DFT results

Within DFT-PBEsol, ZrNb2N (space group P4/nmm) is found to have a unit cell volume of 119.9 Å³ and a number of atoms in the cell of 8.
BeZn3S4 (space group I-42m) was studied in DFT-PBEsol, where its unit cell volume equals 284.9 Å³ and its number of atoms in the cell equals 16.
PbSi2CGe2 (space group P3m1) was studied in DFT-PBEsol (remark: doubtful: the cells may differ in a second way, such as a distortion that only some of them made, so their differences needn't come from the stated change), where its unit cell volume equals 108.9 Å³ and its number of formula units Z equals 1.
Within DFT-PBEsol, FrSnAs (space group P63mc) is found to have a unit cell volume of 214.9 Å³ and a number of formula units Z of 2.
Within DFT-PBEsol, dipotassium hexachlorotungstate (K2WCl6) (space group Fm-3m) is found to have a unit cell volume of 906.1 Å³ and a number of formula units Z of 4.
Li5CdO3 (space group C2/m) was studied in DFT-r2SCAN, where its unit cell volume (36 atoms) equals 355.3 Å³ and its volume per atom equals 9.870 Å³.
ErAlSi2 (space group P-3m1) was studied in HISS, where its unit cell volume equals 152.4 Å³ and its number of formula units Z equals 2.
Within PET-OMat-S (machine-learned potential), LiBSe2 (space group I-42d) is found to have a unit cell volume of 289.0 Å³, a number of atoms in the cell of 16 and a volume per atom of 18.06 Å³.